Simulation summary

r2SCAN+rVV10 predicts that triclinic (NH$_4$)$_2$SnP$_4$O$_{13}$ (P$\bar{1}$) has a V/N of 10.5 Å³ per atom.

DFT-r2SCAN predicts that cubic Ti$_6$AuGa (Pm$\bar{3}$) has a bulk modulus of 131 GPa.